Compound & Space group & System & Method & Result & experiment \\
\hline
TiTaO4 & P2/c & (010) surface, 11.3 Å film & r²SCAN & net magnetization 0.17 μ_B/atom & - \\
MnNi5 & Cmmm & - & GGA-PBEsol & majority-spin plasma energy 4.1 eV; majority-spin DOS at EF 0.40 per eV per atom; electron-phonon coupling strength in the majority-spin channel 0.12; transport e-ph coupling strength of majority-spin electrons 0.13; ħω_p (minority spin) 2.5 eV; N(EF) for minority spin 0.59 per eV per atom & - \\
Tl4TiS4 & P21/c & - & r2SCAN+rVV10 & energy above the convex hull 0.0 meV atom⁻¹; atomisation energy per atom 3.79 eV per atom; calculated density 6.59 g/cm^3; formation energy per atom including spin-orbit coupling -0.770 eV per atom & - \\
La5Bi4Se & Immm & - & r2SCAN+rVV10 & unscreened free-carrier plasma energy ħω_p 2.56 eV; lowest principal unscreened plasma frequency 2.28 eV; lowest plasmon energy 0.76 eV; width of the transparency window above the plasmon 0.17 eV; solar-weighted absorptance of an optically thick sample 64 %; luminous transmittance of a 10 nm thick film 38 % & - \\
Ti3Si4 & Cmcm & - & r²SCAN & modulus of rigidity 84.9 GPa; Young modulus 212 GPa; Poisson coefficient 0.25; calculated density 4.15 g/cm^3; hydrostatic bulk modulus 142 GPa; universal anisotropy index A^U 0.49 & - \\
Mg2ZrO3 & P63/mmc & - & r²SCAN & net magnetization 0.00 μ_B/atom & - \\
wurtzite ZnS & P63mc & - & HSE & calculated minimum vertical band gap 3.457 eV & band gap 3.91 eV (2H, 2 K, gap at Gamma) \\
monoclinic FeGe & - & 600 K & r²SCAN & third- to second-order force ratio F3/F2 in percent at classical thermal displacements 25; percent of heat-carrying phonon scattering due to four-phonon processes 12; percent of lattice heat conduction due to interband phonon tunneling 17 & - \\